DFT results

GaMn₄Hf [F4̄3m, no. 216] by DFT (PBEsol) -> near-Fermi-level density of states (DOS, window half-width ≈ 0.4 eV) 1.268 states/eV per atom, spin polarisation near the Fermi level 15.09 %, largest local magnetic moment (spin contribution) 0.288 Bohr magnetons
MnNi3 [Pmmn] by DFT (r2SCAN) -> spontaneous magnetization 1.46 T, degree of spin polarisation at the Fermi energy -58 % [measured: MnNi3 (L1_2, Pm-3m): saturation magnetisation 1 T]
C₁₂H₉ClMnN₈ [P1̄, no. 2] by hybrid DFT (HSE06) -> calculated E_g (direct) 1.83 eV
Fe₂Tb₂Si₂C [C2/m, no. 12] by DFT (r2SCAN) -> C11 218 GPa, C12 43.1 GPa, C13 36.5 GPa, C22 240 GPa, C23 85.9 GPa, C33 193 GPa